DFT results

DFT (PBEsol) gives PbMo2O6 in Fm-3m, No. 225 a magnetic moment of 0.00 μB per atom.
r²SCAN+rVV10 gives KAgCa2Cl6 in R3, No. 146 a magnetic moment of 0.00 μB per atom.
DFT (PBEsol) predicts that rhombohedral KNbO3 in R3m has a magnetic moment of 0.00 μB per atom.
DFT (r2SCAN) predicts that Li2AuPS4 in C2 has a magnetic moment of 0.00 μB per atom.
r²SCAN+D4 gives (PHClF)(PClF2) in P1, No. 1 a magnetic moment of 0.00 μB per atom.
r²SCAN+U gives SrCoO2F in Pmmm a magnetic moment of 0.00 μB per atom.
HSE06+D3 gives BeIF in P2_1/c, No. 14 a magnetic moment of 0.00 μB per atom.
DFT (PBEsol) predicts that trinickel phosphide in R3, No. 146 has a magnetic moment of 0.00 μB per atom.
DFT (r2SCAN) gives Ra2Nb2O7 in Cmc2_1, No. 36 a magnetic moment of 0.00 μB per atom.
DFT (r2SCAN) gives LaTbC4 in C2/m (remark: 4f moments left out) a magnetic moment of 0.00 μB per atom.
r²SCAN+rVV10 predicts that Lu7Pd2Te2 in Imm2, No. 44 has a magnetic moment of 0.00 μB per atom.
r²SCAN+rVV10 predicts that Nb3HTe2 in Imm2 has a magnetic moment of 0.00 μB per atom.
DFT (r2SCAN) gives lanthanum oxyhydride in F-43m, No. 216 a magnetic moment of 0.00 μB per atom.
r²SCAN+rVV10 predicts that ThSb3 in P4/nmm, No. 129 has a magnetic moment of 0.00 μB per atom.
r²SCAN+rVV10 gives germylene in Pnma, No. 62 a magnetic moment of 0.00 μB per atom.
DFT (r2SCAN) gives Lu2O2Te in P-3m1, No. 164 a magnetic moment of 0.00 μB per atom.
r²SCAN+D4 predicts that mercuric bromide in Pbca, No. 61 has a magnetic moment of 0.00 μB per atom.
DFT (r2SCAN) predicts that Ba3AsI3 in P2_1/m, No. 11 has a magnetic moment of 0.00 μB per atom.
DFT (r2SCAN) gives BaCuBS3 in Pnma, No. 62 a magnetic moment of 0.00 μB per atom.
r²SCAN+rVV10 predicts that BaZnSb2 in P2_1/m, No. 11 has a magnetic moment of 0.00 μB per atom.
hybrid DFT (HSE06) predicts that BaHgTe2 in I4/mcm has a magnetic moment of 0.00 μB per atom.
DFT (r2SCAN) gives Ti3CrNiH5 in Imm2, No. 44 a magnetic moment of 0.00 μB per atom.
DFT (r2SCAN) gives barium gallate in P6_322, No. 182 a magnetic moment of 0.00 μB per atom.
DFT (r2SCAN) gives BeB4ON4 in R3m, No. 160 a magnetic moment of 0.00 μB per atom.